{"formula": "SiH3F", "sg": "P21/c", "case": "+1.5% shear strain between [001] and [010]", "xc": "rVV10", "remark": "doubtful: the differences between the cells may be largely numerical noise or rounding", "computed Eg [eV]": 5.80}
{"formula": "Hf₄Co₃Al₁₆ intermetallic", "sg": "P4/mmm", "xc": "r2SCAN meta-GGA", "reflectivity at 450 nm [%]": 51, "reflectivity at 550 nm [%]": 53, "reflectivity at 633 nm [%]": 56, "reflectivity at 650 nm [%]": 57}
{"formula": "ruthenium(0001)/gallium nitride (112̄0)", "xc": "r2SCAN+rVV10", "remark": "this method failed its lab check", "interfacial work of separation [J/m^2]": 2.64, "W_adh (upper limit 2 × metal surface energy) [J/m^2]": 2.64, "Young's contact angle [degrees]": 101}
{"formula": "yttrium gallium silicide (Y₅GaSi₂)", "sg": "I4/mcm", "xc": "r2SCAN meta-GGA", "density of states at the Fermi level [per eV per atom]": 0.53}
{"formula": "sodium thallium neptunium chloride (Na₂TlNpCl₆)", "sg": "R3", "xc": "r2SCAN+rVV10", "shortest Na–Cl bond length [Å]": 2.72, "shortest Np–Cl bond length [Å]": 2.75, "shortest Tl–Cl bond length [Å]": 3.10}
{"formula": "silver hafnium fluoride (Ag₂HfF₆)", "sg": "P2₁/c", "xc": "r2SCAN meta-GGA", "shear elastic modulus [GPa]": 5.2, "modulus of elasticity [GPa]": 14.3, "Poisson's ratio ν": 0.36, "mass density [g/cm3]": 5.56, "hydrostatic bulk modulus [GPa]": 15.6, "universal anisotropic index": 1.1}
{"formula": "strontium tetraborate", "sg": "Pmn2₁", "case": "p-type carriers", "xc": "r2SCAN with spin–orbit coupling", "remark": "The holes are so heavy that they may hop rather than move in bands, which the calculation assumes", "thermoelectric power at 600 K and a carrier density of 1e+18 cm⁻³ [μV K⁻¹]": 820, "thermoelectric power at 600 K and a carrier density of 1e+19 cm⁻³ [μV K⁻¹]": 622, "thermoelectric power at 600 K and a carrier density of 1e+20 cm⁻³ [μV K⁻¹]": 423, "thermoelectric power at 600 K and a carrier density of 1e+21 cm⁻³ [μV K⁻¹]": 225}
{"formula": "Nb₃WFe₈ intermetallic", "sg": "P3m1", "xc": "r2SCAN meta-GGA", "average QTAIM atomic volume of Nb [Å^3]": 14.6, "average QTAIM atomic volume of W [Å^3]": 18.0, "average QTAIM atomic volume of Fe [Å^3]": 12.6}
{"formula": "Ba2IrCu", "sg": "R3m", "case": "+0.75% biaxial strain in the (0001) plane", "xc": "r2SCAN meta-GGA", "softest optical mode frequency at q = 0 (negative if unstable) [cm^-1]": 55.27}
{"formula": "CaCuBN", "sg": "P4/nmm", "xc": "r2SCAN meta-GGA", "stiffness matrix element C11 [GPa]": 190, "stiffness matrix element C12 [GPa]": 93.1, "stiffness matrix element C13 [GPa]": 67.9, "stiffness matrix element C33 [GPa]": 244, "stiffness matrix element C44 [GPa]": 67.1, "stiffness matrix element C66 [GPa]": 98.6}
{"formula": "gallium rhodium oxide (GaRhO₃)", "sg": "P6₃/mmc", "case": "(0001) surface", "xc": "r2SCAN meta-GGA", "surface energy [J/m^2]": 1.61}
{"formula": "C6H10Cl2Cu2N2O2", "sg": "C2/c", "xc": "r2SCAN+rVV10", "remark": "elastically unstable", "stiffness matrix element C46 [GPa]": 2.8}
{"formula": "zinc-blende CdTe", "sg": "F-43m", "case": "vacancy of Te next to a vacancy of Te", "xc": "HSE06 hybrid DFT", "pair binding energy (v_{Te}⁺² + v_{Te}⁺² → (v_{Te}–v_{Te})⁺⁴, positive if bound) [eV]": -1.11, "pair binding energy (v_{Te}⁰ + v_{Te}⁺² → (v_{Te}–v_{Te})⁺², positive if bound) [eV]": 0.42, "pair binding energy (v_{Te}⁰ + v_{Te}⁰ → (v_{Te}–v_{Te})⁰, positive if bound) [eV]": 0.48}
{"formula": "Y4Ag4Se3STe4", "sg": "Pm", "xc": "r2SCAN meta-GGA", "average volume per atom [Å^3/atom]": 26.9}
{"formula": "Sc3Ir2PdSn3", "sg": "P-62m", "xc": "r2SCAN meta-GGA", "stiffness matrix element C11 [GPa]": 243, "stiffness matrix element C12 [GPa]": 112, "stiffness matrix element C13 [GPa]": 97.9, "stiffness matrix element C33 [GPa]": 151, "stiffness matrix element C44 [GPa]": 83.0}
{"formula": "yttrium cobalt silicide (Y₃Co₃Si₇)", "sg": "Amm2", "xc": "r2SCAN meta-GGA", "imaginary dielectric function ε2 (interband only) at 0.5 eV": 57, "imaginary dielectric function ε2 (interband only) at 0.75 eV": 39, "imaginary dielectric function ε2 (interband only) at 1 eV": 31, "imaginary dielectric function ε2 (interband only) at 1.25 eV": 26, "imaginary dielectric function ε2 (interband only) at 1.5 eV": 24, "imaginary dielectric function ε2 (interband only) at 2 eV": 19}